Rb2PbF6 in P-3m1 by r2SCAN meta-GGA → magnetization M 0.00 μ_B/atom
Y₃Al in P6₃/mmc, #194 by DFT (PBE) → magnetization M 0.00 μ_B/atom
KNaPtAs2 in P-1 by r2SCAN meta-GGA → magnetization M 0.00 μ_B/atom
Ba₃Te₄I₂ in C2/c, #15 by r2SCAN+rVV10 → magnetization M 0.00 μ_B/atom
Co(IO₃)₃ in P6₃, #173 by r2SCAN+rVV10 → magnetization M 0.00 μ_B/atom
ZrTc₂Si in Cmcm, #63 by r2SCAN meta-GGA → magnetization M 0.00 μ_B/atom
KMnSn in P4/nmm, #129 by DFT (PBE) → magnetization M 0.00 μ_B/atom
CoMn₂F₆ in P2/m, #10 by r2SCAN+U (remark: the magnetic order is undecided) → magnetization M 1.11 μ_B/atom
Pd₉In in P4/m, #83 by DFT (PBE) → magnetization M 0.00 μ_B/atom
HgZn4Cl6 in P2221 by r2SCAN+rVV10 → magnetization M 0.00 μ_B/atom
EuTiSi2O7 in Cmcm by PBE+U → magnetization M 0.64 μ_B/atom
La₃InB in Pm3̄m, #221 by r2SCAN+rVV10 → magnetization M 0.00 μ_B/atom
Ba₂CaScSi₂ in P4̄m2, #115 by DFT (PBE) → magnetization M 0.00 μ_B/atom
La₂Mg₃Os in P4/mmm, #123 by r2SCAN meta-GGA → magnetization M 0.00 μ_B/atom
beta-Cu2HgI4 in I-42m by r2SCAN+D4 → magnetization M 0.00 μ_B/atom
BiSBr in P3m1 by r2SCAN+rVV10 → magnetization M 0.00 μ_B/atom
Ta4VAs4P in P63/mmc by r2SCAN meta-GGA → magnetization M 0.00 μ_B/atom
CsPbClF₂ in Amm2, #38 by DFT (PBEsol) → magnetization M 0.00 μ_B/atom
AgHgAuS₂ in C2/c, #15 by r2SCAN+rVV10 → magnetization M 0.00 μ_B/atom
cubic K₂SiF₆ by r2SCAN meta-GGA → magnetization M 0.00 μ_B/atom
cubic SrTiO₃ in Pm3̄m, #221 by r2SCAN+U → magnetization M 0.00 μ_B/atom
Fe(OH)Cl in Pc, #7 by r2SCAN+rVV10 → magnetization M 0.00 μ_B/atom
InSCl in P21/m by r2SCAN+rVV10 → magnetization M 0.00 μ_B/atom
LiRaF₃ in P6₃/mmc, #194 by HSE06 hybrid DFT → magnetization M 0.00 μ_B/atom